Computed values

Q: What does r²SCAN give for SrAu₂ZnAl intermetallic (I4̄m2, #119)?
A: The formation energy per atom is -0.6 eV/atom.

Q: What does r²SCAN give for ZrNiPt₂ intermetallic (P4/mmm, #123)?
A: The ε2 at 3 eV excluding the intraband (Drude) term is 28 and the ε2 at 5 eV excluding the intraband (Drude) term is 8.9.

Q: What does r²SCAN give for the (110) face of barium scandium oxide (Ba₂Sc₂O₅) (Pbam, #55) (O termination above BaSc)?
A: The scalar surface stress ½ Tr f (positive if tensile) is 0.7 N/m.

Q: What does r²SCAN give for Ga1 La1 O1 Se2 (Pca2₁, #29) (600 K)?
A: The median velocity of phonons carrying heat along the best-conducting direction is 1.5 km s⁻¹ and the median lifetime of heat-carrying phonons along the direction of highest thermal conductivity is 7.6 ps.